DFT results

r2SCAN+rVV10 run on C12H8AgF3N2O4S (#2) finished: electron m* at 3° relative to [10−1] = 3.5 mₑ, electron m* at 6° relative to [101] = 33 mₑ